crystal, symmetry, method, result
tetragonal Hf2ZrSnSe8, I-42m, DFT (PBE), unit cell volume 588.8 Å³; number of atoms in the cell 24
rhombohedral CaSn3Cl8, R-3m, r2SCAN+rVV10, "unit-cell volume (hexagonal axes, 36 atoms) 1029 Å³"
orthorhombic Ce3Rh3Si2, Pnma, DFT (r2SCAN), conventional cell volume 658.6 Å³; number of formula units Z 4
trigonal WMoS2Se2, P3m1, rev-vdW-DF2, unit cell volume 116.3 Å³; number of formula units Z 1; volume per atom 19.39 Å³
monoclinic In3Al2As5, C2/m, PET-OMat-S (machine-learned potential), unit cell volume 434.9 Å³; number of formula units Z 2; volume per atom 21.75 Å³
tetragonal Ba2BiI, P4/mmm, PET-OMat-S (machine-learned potential), unit cell volume (Z = 1) 185.9 Å³
monoclinic Ni16AlSi7O32, Cm, r2SCAN+U, unit cell volume (112 atoms) 1135 Å³
cubic PbZrSe3, Pm-3m, DFT-LDA, unit cell volume (Z = 1) 134.3 Å³; volume per atom 26.86 Å³
triclinic Au2ZrOSe4, P1, r2SCAN+rVV10, unit cell volume (Z = 8) 1529 Å³; volume per atom 23.89 Å³
rhombohedral Ba2LaTaO6, R-3, SevenNet-l3i5 (machine-learned potential), "cell volume V (hexagonal axes, 30 atoms) 497.9 Å³"
monoclinic SrTbF5, P21/c, DFT (r2SCAN), unit-cell volume 394.2 Å³; number of atoms in the cell 28
hexagonal SiGe, P63/mmc, RPBE, cell volume V (4 atoms) 76.43 Å³